Calculated properties

With r²SCAN, we obtain for SrNiRh [Imma, orthorhombic] a N(E<sub>F</sub>) of 0.62 per eV per atom.